DFT results

AgPtSb (#216) by DFT (r2SCAN) -> energy above hull 100 meV/atom, cohesive energy 3.89 eV/atom, states at Fermi level 0.46 per eV per atom, unenhanced Sommerfeld coefficient 3.24 mJ/(mol K²), density 11.2 g/cm³, formation energy with spin-orbit coupling -0.169 eV/atom
Sc₈AsP₃Se₄ (#166) by DFT (r2SCAN) -> energy above hull 12 meV/atom, cohesive energy 5.29 eV/atom, states at Fermi level 0.41 per eV per atom, unenhanced Sommerfeld coefficient 15.4 mJ/(mol K²), density 4.41 g/cm³
Ti₃MgC (#221) by DFT (r2SCAN) -> energy above hull 66 meV/atom, cohesive energy 5.06 eV/atom, states at Fermi level 0.56 per eV per atom, unenhanced Sommerfeld coefficient 6.65 mJ/(mol K²), density 3.90 g/cm³
GaMnNb₆ (#200) by DFT (r2SCAN) -> energy above hull 0.0 meV/atom, cohesive energy 5.73 eV/atom, states at Fermi level 0.62 per eV per atom, unenhanced Sommerfeld coefficient 11.68 mJ/(mol K²), density 8.25 g/cm³
NiBa (#194) by r2SCAN+rVV10 -> energy above hull 39 meV/atom, cohesive energy 3.53 eV/atom, states at Fermi level 0.67 per eV per atom, unenhanced Sommerfeld coefficient 3.16 mJ/(mol K²), density 5.10 g/cm³
BaLa₃B₄O₁₂ (#155) by DFT (r2SCAN) -> energy above hull 106 meV/atom, cohesive energy 6.71 eV/atom, states at Fermi level 0.54 per eV per atom, unenhanced Sommerfeld coefficient 25.6 mJ/(mol K²), density 4.35 g/cm³
In₄Pd₂Ba₃ (#12) by DFT (r2SCAN) -> energy above hull 112 meV/atom, cohesive energy 3.22 eV/atom, states at Fermi level 0.65 per eV per atom, unenhanced Sommerfeld coefficient 13.68 mJ/(mol K²), density 6.50 g/cm³
Ag2NiRhF8 (P2/m) by r2SCAN+U -> energy above hull 40 meV/atom, states at Fermi level 0.19 per eV per atom, unenhanced Sommerfeld coefficient 5.3 mJ/(mol K²), density 5.29 g/cm³
Y3Pd4Ge4 (Immm) by DFT (r2SCAN) -> energy above hull 0.0 meV/atom, cohesive energy 4.98 eV/atom, states at Fermi level 0.56 per eV per atom, unenhanced Sommerfeld coefficient 14.4 mJ/(mol K²), density 7.95 g/cm³
BiPt₉Mn₂ (#123) by DFT (r2SCAN) -> energy above hull 46 meV/atom, cohesive energy 5.34 eV/atom, states at Fermi level 0.64 per eV per atom, unenhanced Sommerfeld coefficient 18.0 mJ/(mol K²), density 18.09 g/cm³, formation energy with spin-orbit coupling -0.297 eV/atom
B2 PdLi by DFT (r2SCAN) -> energy above hull 23 meV/atom, cohesive energy 3.23 eV/atom, states at Fermi level 0.28 per eV per atom, unenhanced Sommerfeld coefficient 1.34 mJ/(mol K²), density 7.26 g/cm³
Co3Al2Si (P4/mmm) by DFT (r2SCAN) -> energy above hull 10 meV/atom, cohesive energy 4.86 eV/atom, states at Fermi level 0.34 per eV per atom, unenhanced Sommerfeld coefficient 4.80 mJ/(mol K²), density 6.50 g/cm³
Ca3Cu4Ga2 (C2/m) by DFT (r2SCAN) -> energy above hull 63 meV/atom, cohesive energy 3.30 eV/atom, states at Fermi level 0.53 per eV per atom, unenhanced Sommerfeld coefficient 11.16 mJ/(mol K²), density 4.82 g/cm³
Fe5Co3 (Pmmm) by DFT (r2SCAN) -> energy above hull 0.0 meV/atom, cohesive energy 4.87 eV/atom, states at Fermi level 0.29 per eV per atom, unenhanced Sommerfeld coefficient 5.44 mJ/(mol K²), density 8.29 g/cm³
TiNb2Te2Se4 (Cm) by r2SCAN+rVV10 -> energy above hull 100 meV/atom, cohesive energy 4.69 eV/atom, states at Fermi level 0.38 per eV per atom, unenhanced Sommerfeld coefficient 8.10 mJ/(mol K²), density 6.15 g/cm³, formation energy with spin-orbit coupling -0.882 eV/atom
Cu5Ge2Te7 (C2) by r2SCAN+rVV10 -> energy above hull 1 meV/atom, cohesive energy 3.42 eV/atom, states at Fermi level 0.28 per eV per atom, unenhanced Sommerfeld coefficient 9.1 mJ/(mol K²), density 6.19 g/cm³, formation energy with spin-orbit coupling -0.110 eV/atom
WIr7 (Fm-3m) by DFT (r2SCAN) -> energy above hull 41 meV/atom, cohesive energy 7.38 eV/atom, states at Fermi level 0.63 per eV per atom, unenhanced Sommerfeld coefficient 11.84 mJ/(mol K²), density 22.13 g/cm³, formation energy with spin-orbit coupling -0.140 eV/atom
Tm3FeSi3 (C2/m) by DFT (r2SCAN) -> energy above hull 2 meV/atom, states at Fermi level 0.45 per eV per atom, unenhanced Sommerfeld coefficient 7.49 mJ/(mol K²), density 8.06 g/cm³, net moment without 4f moments 0.00 μB per formula unit
SnAu₄Pd₄ (#139) by DFT (r2SCAN) -> energy above hull 83 meV/atom, cohesive energy 3.89 eV/atom, states at Fermi level 0.37 per eV per atom, unenhanced Sommerfeld coefficient 7.92 mJ/(mol K²), density 14.73 g/cm³, formation energy with spin-orbit coupling -0.184 eV/atom
Al₃IrSc₄ (#47) by DFT (r2SCAN) -> energy above hull 41 meV/atom, cohesive energy 4.90 eV/atom, states at Fermi level 0.28 per eV per atom, unenhanced Sommerfeld coefficient 5.36 mJ/(mol K²), density 5.10 g/cm³, formation energy with spin-orbit coupling -0.644 eV/atom
In₄Pd₅Ti (#123) by DFT (r2SCAN) -> energy above hull 14 meV/atom, cohesive energy 4.06 eV/atom, states at Fermi level 0.41 per eV per atom, unenhanced Sommerfeld coefficient 9.6 mJ/(mol K²), density 10.08 g/cm³
Pt₂Rh (#71) by DFT (r2SCAN) -> energy above hull 0.0 meV/atom, cohesive energy 5.63 eV/atom, states at Fermi level 1.10 per eV per atom, unenhanced Sommerfeld coefficient 7.80 mJ/(mol K²), density 18.29 g/cm³, formation energy with spin-orbit coupling -0.028 eV/atom
Sr3Au2Zn4 (C2/m) by DFT (r2SCAN) -> energy above hull 16 meV/atom, cohesive energy 2.50 eV/atom, states at Fermi level 0.60 per eV per atom, unenhanced Sommerfeld coefficient 12.78 mJ/(mol K²), density 6.77 g/cm³, formation energy with spin-orbit coupling -0.501 eV/atom
Al₃Cu₂Ni (#65) by DFT (r2SCAN) -> energy above hull 57 meV/atom, cohesive energy 4.23 eV/atom, states at Fermi level 0.15 per eV per atom, unenhanced Sommerfeld coefficient 2.16 mJ/(mol K²), density 5.89 g/cm³